formula & space group & theory & total magnetic moment per atom [μB per atom] \\
\hline
hcp Y & P63/mmc & r2SCAN & 0.69 \\